Computed values

ordered Ga0.75Al0.25P [P-43m, No. 215], point defect Ga_i | HSE (remark: further charges may be stable) | transition level above valence band (+2/+1): 0.62 eV | transition level below conduction band (+2/+1): 1.67 eV | transition level above valence band (+1/0): 2.25 eV | transition level below conduction band (+1/0): 0.04 eV
HfSiO4 [I4_1/amd, No. 141], (V_Hf + Ti_Hf) complex | HSE | transition level above valence band (0/-2): 1.80 eV | transition level below conduction band (0/-2): 5.44 eV
SrMg3SiN4 [I4_1/a, No. 88], point defect V_N, 16f site at (0.05, 0.08, 0.2) | DD-RSH-CAM (remark: further charges may be stable) | transition level above valence band (0/-1): 4.39 eV | transition level below conduction band (0/-1): 0.02 eV
ordered CdTe0.25Se0.75 [R3m, No. 160], point defect Te_i | HSE | transition level above valence band (+2/0): 0.07 eV | transition level below conduction band (+2/0): 0.85 eV
AgMg2InS4 [I-42m, No. 121], point defect H_i | r2SCAN with HSE06 band edges | transition level above valence band (+1/-1): 2.08 eV | transition level below conduction band (+1/-1): 0.73 eV
BiSiTe3 [P-31m, No. 162], point defect F_Te | HSE (remark: further charges may be stable) | transition level above valence band (+1/0): 0.79 eV | transition level below conduction band (+1/0): 0.38 eV
Na5Hf2F13 [C2/m], Ta on Hf's site | r2SCAN with HSE06 band edges | transition level above valence band (+1/0): 6.31 eV | transition level below conduction band (+1/0): 2.71 eV | transition level above valence band (0/-1): 7.90 eV
As2Se3 [P-1, No. 2], point defect Br_Se, 2i site at (0.32, 0.78, 0.89) | r2SCAN+rVV10 with HSE06 band edges | transition level above valence band (+1/0): 0.83 eV | transition level below conduction band (+1/0): 1.07 eV | transition level above valence band (0/-1): 1.10 eV | transition level below conduction band (0/-1): 0.80 eV
K3Al2As3 [P2_1/m, No. 11], point defect O_As, Wyckoff 2e, x = 0.67, y = 0.25, z = 0.26 | r2SCAN+rVV10 with HSE06 band edges (remark: further charges may be stable) | transition level above valence band (+1/-1): 1.63 eV | transition level below conduction band (+1/-1): 0.46 eV
delta′-SrSiO3, point defect Li_Sr, Wyckoff 4e, x = 0.22, y = 0.1, z = 0.13 | DD-RSH-CAM (remark: further charges may be stable) | transition level above valence band (0/-1): 2.35 eV | transition level below conduction band (0/-1): 6.41 eV
CdIn4As4Se [R3m, No. 160], point defect C_As, site 3a: 0 0 0.25 | r2SCAN+rVV10 with HSE06 band edges | transition level above valence band (0/-1): 0.04 eV | transition level below conduction band (0/-1): 0.39 eV
Ba3CdTa2O9 [P-3m1], interstitial H | HSE | transition level above valence band (+1/-1): 4.02 eV | transition level below conduction band (+1/-1): 1.08 eV
Ba2Sn [Pnma, No. 62], point defect K_Ba, 4c site (0.02, 0.25, 0.18) | HSE | transition level above valence band (0/-1): 0.00 eV | transition level below conduction band (0/-1): 0.36 eV
ZnIn2TeSe3 [P1, No. 1], point defect Ho_In, site 1a: 0.26 0.77 0.51 | HSE (remark: 4f levels left out) | transition level above valence band (+1/0): 0.02 eV | transition level below conduction band (+1/0): 1.63 eV
Mg2Cd2Te3Se [C2], Co on Mg's site | r2SCAN+rVV10 with HSE06 band edges | transition level above valence band (+1/0): 0.05 eV | transition level below conduction band (+1/0): 2.27 eV | transition level above valence band (0/-1): 1.97 eV | transition level below conduction band (0/-1): 0.35 eV
La2O2Se [P-3m1, No. 164], point defect Se_O | r2SCAN with HSE06 band edges | transition level above valence band (+1/0): 0.50 eV | transition level below conduction band (+1/0): 2.88 eV | transition level above valence band (0/-1): 3.05 eV | transition level below conduction band (0/-1): 0.33 eV
MgHgCd2S4 [I-42m, No. 121], point defect Ni_Mg | HSE | transition level above valence band (+1/0): 0.16 eV | transition level below conduction band (+1/0): 2.06 eV
Na5Nd4Si4O16F [I-4], Nd vacancy | DD-RSH-CAM (remark: further charges may be stable; 4f levels left out) | transition level above valence band (0/-1): 2.53 eV | transition level below conduction band (0/-1): 5.91 eV | transition level above valence band (-1/-2): 3.47 eV | transition level below conduction band (-1/-2): 4.97 eV | transition level above valence band (-2/-3): 3.54 eV | transition level below conduction band (-2/-3): 4.90 eV
ordered Cd0.75Zn0.25S [P-43m, No. 215], point defect In_Cd | r2SCAN with HSE06 band edges | transition level above valence band (+1/0): 2.30 eV | transition level below conduction band (+1/0): 0.03 eV
Y2Mo3O12 [Pba2, No. 32], point defect Co_Mo, 4c site (0.2, 0.51, 0.09) | HSE (remark: further charges may be stable) | transition level above valence band (-2/-3): 4.09 eV | transition level below conduction band (-2/-3): 0.94 eV
ordered GaAs0.875P0.125 [F-43m, No. 216], point defect As_i | HSE | transition level above valence band (0/-1): 1.00 eV | transition level below conduction band (0/-1): 0.49 eV
Li4WO5 [P-1, No. 2], substitutional vanadium on the lithium site, 2i site at (0.07, 0.19, 0.7) | r2SCAN with HSE06 band edges (remark: further charges may be stable) | transition level above valence band (+1/-1): 4.08 eV | transition level below conduction band (+1/-1): 0.98 eV | transition level above valence band (-1/-2): 4.58 eV | transition level below conduction band (-1/-2): 0.48 eV | transition level above valence band (-2/-3): 4.83 eV | transition level below conduction band (-2/-3): 0.23 eV
Cd2Si2AsP3 [C2], As vacancy | r2SCAN with HSE06 band edges | transition level above valence band (0/-1): 0.75 eV | transition level below conduction band (0/-1): 1.16 eV
CuAlSnSe4 [I-4, No. 82], point defect Ga_Sn | HSE | transition level above valence band (0/-1): 0.07 eV | transition level below conduction band (0/-1): 1.52 eV
NaLaGa4S8 [Fddd], Ga on La's site, site 8b at 0.12 0.12 0.62 | r2SCAN with HSE06 band edges (remark: further charges may be stable) | transition level above valence band (+4/+2): 0.25 eV | transition level below conduction band (+4/+2): 2.97 eV | transition level above valence band (+2/0): 0.90 eV | transition level below conduction band (+2/0): 2.32 eV | transition level above valence band (0/-1): 1.77 eV | transition level below conduction band (0/-1): 1.45 eV
sinnerite (Cu6As4S9), point defect F_S, site 1a: 0.25 0.49 1.01 | r2SCAN with HSE06 band edges (remark: further charges may be stable) | transition level above valence band (0/-1): 0.31 eV | transition level below conduction band (0/-1): 0.80 eV
Na6CdCl8 [Fm-3m, No. 225], point defect S_Cl, Wyckoff 24e, x = 0.24, y = 0, z = 0 | r2SCAN with HSE06 band edges | transition level above valence band (0/-1): 2.54 eV | transition level below conduction band (0/-1): 3.06 eV
Sr2MgAs2 [Cmc2_1, No. 36], point defect Pm_Sr, site 4a: 0 0.04 0 | r2SCAN+rVV10 with HSE06 band edges (remark: 4f levels left out) | transition level above valence band (+1/0): 1.82 eV | transition level below conduction band (+1/0): 0.03 eV
Lu3B5O12 [Pmna], B vacancy, site 8i at 0.2 0.47 0.85 | HSE (remark: further charges may be stable) | transition level above valence band (+3/+1): 0.25 eV | transition level below conduction band (+3/+1): 6.92 eV | transition level above valence band (+1/-1): 1.63 eV | transition level below conduction band (+1/-1): 5.54 eV | transition level above valence band (-1/-2): 1.97 eV | transition level below conduction band (-1/-2): 5.20 eV
barylite-1O (BaBe2Si2O7), point defect Li_Be | HSE (remark: further charges may be stable) | transition level above valence band (+1/-1): 1.03 eV | transition level below conduction band (+1/-1): 6.61 eV
β-PbO [Pbcm], interstitial Pb | r2SCAN+rVV10 with HSE06 band edges (remark: further charges may be stable) | transition level above valence band (+1/0): 2.13 eV | transition level below conduction band (+1/0): 0.82 eV
LiInMo3O8 [P3m1, No. 156], substitutional vanadium on the lithium site | HSE (remark: further charges may be stable) | transition level above valence band (+3/+2): 0.11 eV | transition level below conduction band (+3/+2): 2.57 eV | transition level above valence band (+2/+1): 1.34 eV | transition level below conduction band (+2/+1): 1.34 eV